Computed values

With r2SCAN shifted to the HSE06 gap, we obtain for Al2BiSbO8 in Cmmm a refractive index at 589 nm (along a) of 2.26, a refractive index at 589 nm (along b) of 2.02 and a refractive index at 589 nm (along c) of 2.08.